First-principles data

[r²SCAN] BaTeO4 (I41/a): volume of the unit cell (24 atoms) = 409.0 Å³